Simulation summary

Task: estimate the DFT-PBE result for cubic perovskite strontium zirconium oxide.
Answer: conventional cell volume 72.29 Å³, number of atoms in the cell 5 and volume per atom 14.46 Å³

Q: What does r2SCAN+rVV10 give for SrRhAs in P2_13, no. 198?
A: The volume of the unit cell (Z = 4) is 274.8 Å³.

Q: What does PET-MAD-S 1.6 (machine-learned potential) give for Li4BaN2 in I4_1/amd, no. 141?
A: The unit-cell volume (Z = 4) is 413.9 Å³.

Task: estimate the MACE-MPA-0+D3(BJ) (machine-learned potential) result for SiGeCO2 in C222_1, no. 20.
Answer: cell volume V (Z = 4) 248.2 Å³

Q: What does DFT-r2SCAN give for ScCoNi2Ga4 in R-3m, no. 166?
A: The unit cell volume (hexagonal axes) is 339.6 Å³ and the number of formula units Z is 3.

Q: What does DFT (LDA) give for face-centered cubic palladium?
A: The unit cell volume (4 atoms) is 56.69 Å³ and the volume per atom is 14.17 Å³.

Task: estimate the DFT-r2SCAN result for Ca2In4SiGe3 in Cm, no. 8.
Answer: conventional cell volume 498.0 Å³ and number of formula units Z 2

Task: estimate the r2SCAN+rVV10 result for ordered Rb0.4Li0.6Br in C2/m, no. 12.
Answer: cell volume V (20 atoms) 561.6 Å³

Q: What does DFT-r2SCAN give for CrPS in Pmn2_1, no. 31?
A: The unit cell volume is 99.90 Å³ and the number of formula units Z is 2.

Q: What does r2SCAN+rVV10 give for CsCuAuBr6 in P1, no. 1?
A: The cell volume is 291.9 Å³, the number of atoms in the cell is 9 and the volume per atom is 32.43 Å³.

Q: What does DFT-PBE give for CaIBr in P3m1?
A: The unit cell volume is 126.8 Å³, the number of formula units Z is 1 and the volume per atom is 42.25 Å³.

Q: What does r2SCANh give for LiMg5Nb5O17(SO4) in P1, no. 1?
A: The unit cell volume (33 atoms) is 412.8 Å³.